Simulation summary

formula; space group; functional; remark; total magnetic moment [μB per formula unit]
C4CaCdN4Se4; P-1, No. 2; r2SCAN; -; 0.00
Be12GeSi8B3C9N3; P63cm; r2SCAN; -; 0.00
Fe3O4; C2/m, No. 12; r2SCAN+U; -; 5.00
AgAlMg2Te4; I-4, No. 82; HSE06; -; 0.00
PdF2-type CoF2; -; r2SCAN+U; -; 0.00
Ca4CoNi3O4; Fmmm, No. 69; HSE06; another spin order may be lower; 1.01
AsMnNi; Pmm2, No. 25; MS2; another spin order may be lower; 2.26
Co3O4; Fd-3m; PBE; not the ground state; 3.00